DFT results

Q: What does r²SCAN give for Ce6 In14 Pt11 (C2/m)?
A: The Fermi-level density of states g(EF) in the presence of SOC is 0.62 per eV per atom.

Task: estimate the r²SCAN result for Cr3 N1 Ru1 (Pm-3m).
Answer: unscreened Drude plasma frequency ħω_p 3.58 eV, lowest plasmon excitation energy 9.83 eV, −ε′/ε″ (633 nm) 0.25, solar absorptance at zero transmittance 36 %, visible light transmittance of a 10 nm film 18 % and average interband ε₂ between 800 and 2500 nm 49

Q: What does r2SCAN+U on a learned potential's paths give for vacancy-mediated O self-diffusion in La1 O3 V1 (P21/c) (ion charge: -2, path: the easiest that leads in all three directions)?
A: The 3D migration barrier is 0.67 eV.

Q: What does r2SCAN+rVV10 give for C4H4F3LiO6S (P21/c)?
A: The m*h (19° off [10−1]) is 4.6 m₀, the effective hole mass along a direction tilted 35° from the normal to the b–c plane is 7.2 m₀ and the hole effective mass along b is 8.8 m₀.

Q: What does r²SCAN give for Fe2 Rh1 (I4/mmm)?
A: The bulk modulus K is 201 GPa.

Q: What does r²SCAN give for Cu2 Ga1 In1 Ni4 (I4/mmm) (at the lattice parameters of Pt4Cu2InGa)?
A: The mean nearest-neighbour distance is 2.720 Å and the mean distance d_avg of the 12 nearest atoms from the Ni site is 2.758 Å.

Task: estimate the r²SCAN result for Ba1 Cu3 Zn1 (P21/m).
Answer: average Ba Bader charge 1.26 e, average Cu Bader charge -0.35 e and average Zn Bader charge -0.22 e

Q: What does r2SCAN+rVV10 give for As2 Cs2 V1 (Ibam)?
A: The electron DOS effective mass is 0.95 m₀, the effective density of states in the conduction band at 300 K is 2.3e+19 cm^-3, the energy separation to the next conduction band of the same spin is 0.71 eV, the hole mass is 0.26 m₀, the valence band DOS mass is 2.1 m₀ and the effective valence band density of states (300 K) is 7.5e+19 cm^-3.

Task: estimate the r2SCAN+rVV10 shifted to the HSE06 gap result for C16H20Mo6N6O22Zn (P-1).
Answer: direct-transition absorption onset at α = 1 × 10⁴ cm⁻¹ 3.80 eV, calculated absorption onset relative to the band gap 0.20 eV, direct-transition absorption onset at α = 10 × 10⁴ cm⁻¹ 4.12 eV, 589 nm absorption coefficient due to k-conserving transitions 0.00 per μm and theoretical maximum power conversion efficiency of a 0.5 μm thick solar cell from direct absorption 0.3 %

Task: estimate the r²SCAN result for Na1 P2 S6 Sb1 (P21).
Answer: volume 23.7 Å^3/atom

Q: What does r²SCAN give for Ir1 Mn5 (Cmmm)?
A: The volume is 14.2 Å^3/atom.

Task: estimate the r2SCAN+rVV10 result for Ge26Se69Te5 glass (remark: a learned potential made the glass).
Answer: harmonic vibrational heat capacity per unit mass at 100 K 0.212 J/(g K), harmonic vibrational heat capacity per unit mass at 150 K 0.254 J/(g K), harmonic vibrational heat capacity per unit mass at 200 K 0.276 J/(g K), harmonic vibrational heat capacity per unit mass at 250 K 0.288 J/(g K), harmonic vibrational heat capacity per unit mass at 300 K 0.295 J/(g K) and harmonic vibrational heat capacity per unit mass at 400 K 0.303 J/(g K)